Compound	Space group	Case	Functional	Remark	Formation energy with Fermi level in mid gap [eV]
Mg2Cd3Se5	I-4m2	Mg on Cd's site, site 2a at 0 0 0, in the growth that favours it most	r²SCAN+rVV10 with HSE06 band edges	-	0.01
BaMo4O8(PO4)2	I-42m	N on O's site, site 8i at 0.13 0.13 0.59, in the growth that favours it most	r²SCAN with HSE06 band edges	-	1.95
triclinic TeSe	P1	selenium-site phosphorus, at (0.73, 0.77, 0.84) on Wyckoff site 1a, growth optimized to form this defect	r²SCAN+rVV10 with HSE06 band edges	further charges may be stable	0.70
cubic Ca2Ge	-	calcium-site sodium, growth conditions most conducive to defect formation	r²SCAN with HSE06 band edges	further charges may be stable	0.75
monoclinic SiSe2	P21/c	selenium-site arsenic, 4e position (0.49, 0.19, 0.73), grown under conditions most conducive to this defect	r²SCAN+rVV10 with HSE06 band edges	-	1.07
double perovskite Sr2CaMoO6	-	oxygen-site fluorine, 4e position (0.36, 0.23, 0.05), grown under conditions most conducive to this defect	r²SCAN with HSE06 band edges	further charges may be stable	-1.14
orthorhombic Sr2TaN3	Cmc21	strontium-site lanthanum, growth conditions most conducive to defect formation	r²SCAN with HSE06 band edges	further charges may be stable	-0.68
CaAl4O7	C2/c	Al on Ca's site, in the growth that favours it most	r²SCAN with HSE06 band edges	further charges may be stable	1.51